DFT results

- calcium lead selenide Ca₃PbSe₄ in Pm3̄m: PET-OMAD-S (machine-learned potential) G_VRH 29.11 GPa, isotropic Young's modulus in the Voigt–Reuss–Hill (VRH) scheme 73.57 GPa, highest Gamma-point phonon wavenumber of the calculated cell 172.2 cm⁻¹, enthalpy of mixing ΔH_mix from the Fm3̄m end members CaSe and PbSe 10.92 meV/atom, ν_H 0.264, polycrystalline longitudinal sound velocity 4.220 km s⁻¹
- Ni₂Ir₃Pt₂Be₂ intermetallic in I4/mmm: DFT (PBE) maximum local magnetic moment 0.65 Bohr magnetons, magnetization 0.00 T, absolute spin polarisation at the Fermi level 0.0 %, ferromagnetic stabilization energy relative to the lowest competing magnetic order -15 meV per magnetic atom